{"formula": "Ru5AuAl6", "sg": "Immm", "xc": "r2SCAN", "N(E_F) with SOC [per eV per atom]": 0.32}
{"formula": "Hf3Sc2Si3", "sg": "P63/mcm", "xc": "r2SCAN", "magnetic moment per atom [μB/atom]": 0.00}
{"formula": "C4H12Br4FeP", "sg": "F-43m", "case": "at 1.5 GPa", "xc": "HSE06+D3", "average volume per atom [Å³/atom]": 13.7}
{"formula": "amorphous Zn70Ga30 oxide", "xc": "r²SCAN+rVV10", "remark": "a learned potential made the glass", "gravimetric density [g/cm3]": 5.394, "Young modulus [GPa]": 93.869, "mean cationic coordination number ⟨CN⟩": 4.218, "average bond length d_avg [Å]": 1.948, "ΔE_form [eV/atom]": -1.706}